Calculated properties

Task: estimate the spin-polarised G0W0@r2SCAN (with r2SCAN+U's spin-orbit coupling added) result for monoclinic La$_{2}$FeRhO$_{6}$ (P2$_{1}$/c, #14) (start: r²SCAN).
Answer: G0W0 quasiparticle band gap including spin-orbit coupling (r2SCAN starting point) 1.92 eV, exchange splitting of the conduction band edge from G0W0 on top of r2SCAN including spin-orbit coupling 0.00 eV and position of the lowest empty d state relative to the CBM from r²SCAN-based G₀W₀ with spin-orbit coupling 0.00 eV

Q: What does spin-polarised G0W0@r2SCAN (with r2SCAN+U's spin-orbit coupling added) give for wolframite-type FeWO$_{4}$ (start: r²SCAN)?
A: The G0W0 quasiparticle band gap including spin-orbit coupling (r2SCAN starting point) is 1.11 eV, the exchange splitting of the conduction band edge from G0W0 on top of r2SCAN including spin-orbit coupling is 0.00 eV and the position of the lowest empty d state relative to the CBM from r²SCAN-based G₀W₀ with spin-orbit coupling is 0.00 eV.